{"compound": "TiTaW₂ intermetallic", "space_group": "F4̄3m", "system": "(110) slab, 4.5 Å thick layer", "method": "PBEsol+DMFT", "Sommerfeld constant [mJ/(mol K²)]": 14.180}
{"compound": "Hf₄PtZn₃ intermetallic", "space_group": "Pmm2", "method": "r2SCAN", "E_above_hull [meV/atom]": 47, "E_coh per atom [eV/atom]": 4.89, "density of states at the Fermi energy [per eV per atom]": 0.68, "band-structure Sommerfeld coefficient γ_band [mJ/(mol K²)]": 12.80, "calculated density [g/cc]": 12.57, "ΔEf with SOC [eV/atom]": -0.446}
{"compound": "platinum zirconium molybdenum selenide PtZrMoSe₆", "space_group": "P3m1", "method": "PBEsol+DMFT", "Sommerfeld constant [mJ/(mol K²)]": 4.464}
{"compound": "BaCa intermetallic", "space_group": "Pm3̄m", "method": "r2SCAN", "αV/3 (300 K) [×10⁻⁶ K⁻¹]": 15.97, "Grüneisen parameter at 300 K": 0.695, "isobaric heat capacity at 300 K [J/(mol K)]": 52.06, "standard entropy at 298.15 K [J/(mol K)]": 111.20}
{"compound": "LaYO₂CN₂", "space_group": "P3m1", "method": "r2SCAN", "entropy of lattice vibrations at 50 K [J/(mol K)]": 9.1, "entropy of lattice vibrations at 100 K [J/(mol K)]": 36.4, "entropy of lattice vibrations at 200 K [J/(mol K)]": 94.5, "entropy of lattice vibrations at 298 K [J/(mol K)]": 142.1, "entropy of lattice vibrations at 600 K [J/(mol K)]": 242.9, "entropy of lattice vibrations at 1000 K [J/(mol K)]": 324.8}
{"compound": "Ta₆IrSn intermetallic", "space_group": "Pm3̄", "method": "r2SCAN", "E_above_hull [meV/atom]": 62, "E_coh per atom [eV/atom]": 7.52, "density of states at the Fermi energy [per eV per atom]": 0.88, "band-structure Sommerfeld coefficient γ_band [mJ/(mol K²)]": 16.56, "calculated density [g/cc]": 16.34, "ΔEf with SOC [eV/atom]": -0.274}
{"compound": "Zr₄Au₃ intermetallic", "space_group": "I4/mmm", "method": "r2SCAN, harmonic, at constant volume", "harmonic phonon specific heat Cph at 298 K using the r2SCAN functional [J/(mol K)]": 168.7}
{"compound": "scandium chromium boride Sc₃CrB₇", "space_group": "Cmcm", "method": "r2SCAN", "E_above_hull [meV/atom]": 4, "E_coh per atom [eV/atom]": 6.17, "density of states at the Fermi energy [per eV per atom]": 0.19, "band-structure Sommerfeld coefficient γ_band [mJ/(mol K²)]": 4.8, "calculated density [g/cc]": 3.97}
{"compound": "Mn₅Ru intermetallic", "space_group": "Cmmm", "method": "r2SCAN", "E_above_hull [meV/atom]": 9, "E_coh per atom [eV/atom]": 3.83, "density of states at the Fermi energy [per eV per atom]": 0.54, "band-structure Sommerfeld coefficient γ_band [mJ/(mol K²)]": 7.68, "calculated density [g/cc]": 7.34}
{"compound": "ZrCuAu intermetallic", "space_group": "I4mm", "method": "r2SCAN", "E_above_hull [meV/atom]": 61, "E_coh per atom [eV/atom]": 4.72, "density of states at the Fermi energy [per eV per atom]": 0.33, "band-structure Sommerfeld coefficient γ_band [mJ/(mol K²)]": 2.34, "calculated density [g/cc]": 11.38, "ΔEf with SOC [eV/atom]": -0.406}
{"compound": "cerium vanadium chloride CeVCl₆", "space_group": "C2/m", "method": "r2SCAN+U+rVV10", "E_above_hull [meV/atom]": 103, "density of states at the Fermi energy [per eV per atom]": 0.80, "band-structure Sommerfeld coefficient γ_band [mJ/(mol K²)]": 15.04, "calculated density [g/cc]": 3.20}
{"compound": "Mn₇Co intermetallic", "space_group": "I4/mmm", "method": "PBEsol+DMFT", "Sommerfeld constant [mJ/(mol K²)]": 53.344}